DFT results

Q: What does DFT-PBEsol give for Ca2Ti2SO5 in Fmm2?
A: The unit-cell volume is 549.0 Å³ and the number of formula units Z is 4.

Q: What does DFT-r2SCAN give for Cl4FInZr in #12?
A: The unit cell volume (Z = 2) is 372.1 Å³ and the volume per atom is 26.58 Å³.

Task: estimate the DFT-r2SCAN result for Al2C2MoTa3 in #156.
Answer: unit cell volume (Z = 1) 112.1 Å³

Q: What does DFT-r2SCAN give for Ba2RuZnN in P4/mmm?
A: The cell volume (Z = 1) is 126.2 Å³.